Simulation summary

K4CuO2I (space group Ama2)
functional: r²SCAN
net spin moment: 0.0 Bohr magnetons per atom

BiPd2O4 (space group I41/a)
functional: a learned potential, quasi-harmonic to first order, on a structure that the potential relaxed and DFT didn't
α$_L$ (directional avg., 300 K, ML potential): 8.4 10⁻⁶/K
mean α$_L$ (ML potential, 300–1000 K): 9.4 10⁻⁶/K
MLIP-predicted mode-averaged Gruneisen parameter at room temperature: 1.45
constant-volume temperature derivative of pressure at room temperature from a machine-learned force field: 3.93 MPa/K
linear thermal expansion coefficient along the a axis at room temperature from a machine-learning potential: 8.2 10⁻⁶/K
linear thermal expansion coefficient along the b axis at room temperature from a machine-learned potential: 8.2 10⁻⁶/K

KTaO$_3$ (space group Pm$\bar{3}$m, No. 221), +2.4% biaxial strain in the (001) plane, other dimensions held
functional: r²SCAN
calculated band gap: 2.4 eV
experimental value: unstrained KTaO3 (perovskite, Pm-3m): band gap = 3.6 eV

tetragonal KMnO₄ (space group I4₁/a), ion: K, by: vacancy
functional: the learned potential PET-MAD (on structures that it relaxed and DFT didn't)
K vacancy migration barrier from a machine-learned potential: 0.73 eV
K vacancy migration barrier for 3D diffusion (machine-learning potential): 0.73 eV